We ran HSE on defect chalcopyrite HgGa<sub>2</sub>S<sub>4</sub> (temperature: 300) and found that its lattice thermal conductivity (LTC) along the highest-LTC direction, HSE06-BTE, 300 K is 3.18 W m⁻¹ K⁻¹, its average isotopically pure lattice thermal conductivity at 300 K (BTE, HSE06) is 3.17 W m⁻¹ K⁻¹, its 4-phonon scattering normalised by total scattering for heat-transporting modes at 300 K (phonon Boltzmann equation, HSE06 hybrid DFT) is 17.2 %, its thermal-conductivity-weighted median phonon mean free path at 300 K from HSE06 BTE calculations is 149.8 nm, its lattice thermal conductivity κ<sub>a</sub> at 300 K (Boltzmann transport, HSE06 hybrid functional) is 3.18 W m⁻¹ K⁻¹ and its phononic thermal conductivity κ<sub>ph</sub> parallel to the crystallographic b axis at 300 K from the BTE at the HSE06 level is 3.18 W m⁻¹ K⁻¹.
When La6Sb3AsP2 (space group C2/m) is calculated with r2SCAN+rVV10, the density of states at the Fermi level is 0.072 per eV per atom.
We ran r2SCAN+U on Cu3Co3Te2O16 (space group P1) and found that its second-order elastic constant C<sub>44</sub> is 70.5 GPa, its second-order elastic constant C<sub>55</sub> is 69.8 GPa, its second-order elastic constant C<sub>66</sub> is 76.0 GPa, its second-order elastic constant C<sub>14</sub> is -1.4 GPa, its second-order elastic constant C<sub>15</sub> is 2.7 GPa and its second-order elastic constant C<sub>16</sub> is 0.4 GPa.
We ran r²SCAN on Ca3Sc2Si3O12 (space group Ia-3d) and found that its mean on-site interatomic force constant (IFC) for Ca is 138 N/m, its mean on-site interatomic force constant (IFC) for Sc is 285 N/m, its mean on-site interatomic force constant (IFC) for Si is 682 N/m and its mean on-site interatomic force constant (IFC) for O is 275 N/m.
We ran r²SCAN on Sr3Pt2O6 (space group C2/c) and found that its energy above hull (E<sub>hull</sub>) is 0.0 meV/atom, its cohesive energy is 5.12 eV/atom, its ρ<sub>calc</sub> is 7.83 g/cm3 and its formation energy with SOC is -2.055 eV/atom.
When a-Ga<sub>0.9</sub>Hf<sub>0.1</sub>O<sub>1.13</sub>N<sub>0.28</sub> in contact with GaN is calculated with dielectric-dependent PBE0 (remark: a learned potential made the glass), the theoretical E<sub>g</sub> of the dielectric is 3.93 eV.
We ran r²SCAN on KCdBe2F8 (space group C2/m) and found that its energy above hull (E<sub>hull</sub>) is 50 meV/atom, its cohesive energy is 4.24 eV/atom and its ρ<sub>calc</sub> is 3.59 g/cm3.
We ran r²SCAN on Ba<sub>4</sub>Te<sub>2</sub>I<sub>3</sub> (space group Immm) and found that its magnetic moment per atom is 0.0 Bohr magnetons per atom.